{"compound": "HfNAt", "space_group": "Pmmn", "method": "HSE06 hybrid DFT", "computed band gap Eg [eV]": 1.9}
{"compound": "Sn2Si11C", "space_group": "Imm2, No. 44", "method": "HSE06 hybrid DFT", "computed band gap Eg [eV]": 0.0}